Ca-Ag-Sn compound Ca3Ag3Sn (C2/m) / DFT-r2SCAN / nearest neighbours (Ag–Sn) 2.75 Å / nearest neighbours (Ag–Ag) 2.76 Å / nearest neighbours (Ca–Ag) 3.17 Å
UO2(H2AsO4)2·H2O (C2/c), holes / r²SCAN with spin–orbit coupling (remark: The holes are so heavy that they may hop rather than move in bands, which the calculation assumes) / Seebeck coefficient at 300 K (doping 1e+18 per cm³) 690 μV/K / Seebeck coefficient at 300 K (doping 1e+19 per cm³) 492 μV/K / Seebeck coefficient at 300 K (doping 1e+20 per cm³) 294 μV/K / Seebeck coefficient at 300 K (doping 1e+21 per cm³) 98 μV/K
Fr2KV3F12 (francium potassium vanadium fluoride) (R-3) / r²SCAN+U / field gradient Vzz (V) 7.31 ×10²¹ V/m² / field gradient's asymmetry (V) 0.87 / quadrupole coupling size (V) 9.19 MHz / highest NQR line (V) 1.81 MHz
Ag-Cu compound Ag3Cu7 (Pmmm) / PET-OMAD-S (machine-learned potential) / formation energy 0.0 eV/atom
Pt-In compound Pt3In (P63/mmc), neutral antisite Pt on the In sublattice, 24 atoms per supercell / r²SCAN+SOC / density of states within about 0.4 eV of the Fermi level 0.852 states/eV per atom
orthorhombic PdSi / DFT-r2SCAN / field gradient Vzz (Si) -2.36 ×10²¹ V/m² / field gradient's asymmetry (Si) 0.21
I7 Nb3 Te1 (P3m1), O substituting for I, Wyck. 3d, x/a = 0.83, y/b = 0.17, z/c = 0.74 / r²SCAN+rVV10 with HSE06 band edges / zero phonon line (hole capture at charge -1) 1.00 eV / relaxation energy (hole capture at charge -1) 0.23 eV / mean phonon energy (hole capture at charge -1) 37 meV / lower bound on the Huang Rhys factor (hole capture at charge -1) 6.1 / classical barrier to nonradiative capture (hole capture at charge -1) 0.66 eV / emission peak if radiative (hole capture at charge -1) 0.77 eV
K4 Na2 O15 Si6 (C2/c) / DFT-r2SCAN / nearest neighbours (Si–O) 1.57 Å / nearest neighbours (Na–O) 2.28 Å / nearest neighbours (K–O) 2.61 Å
La-Pt-Bi compound La5Pt2Bi (I4/mcm) / DFT-r2SCAN / nearest neighbours (La–Pt) 3.04 Å / nearest neighbours (La–Bi) 3.54 Å
zinc-blende InP (F-43m), Be-vacancy pair (Be_{In}–V_{In}) / DFT-HSE06 (remark: Be_In–v_In(0) can rearrange into a lower defect; the host may rearrange around Be_In–v_In(0); Be_In–v_In can rearrange into a lower defect; v_In can rearrange into a lower defect) / binding energy (positive if they attract) (Fermi level at mid-gap) 1.27 eV
C22H14 (P21), P on C's site, site 2a at 0.4 0.46 0.58 / DFT-HSE06 / transition level above valence band (+1/0) 0.66 eV / transition level below conduction band (+1/0) 2.31 eV / transition level above valence band (0/-1) 2.52 eV / transition level below conduction band (0/-1) 0.45 eV
ZnSe (F-43m), Cu migration by the vacancy mechanism, zinc-blende, on Zn's site, paired with a vacancy of Zn, charge -2, unpaired electrons: 1 / DFT-HSE06 / migration barrier (in all three dimensions) 1.36 eV / top of the highest hop in which the guest moves 0.93 eV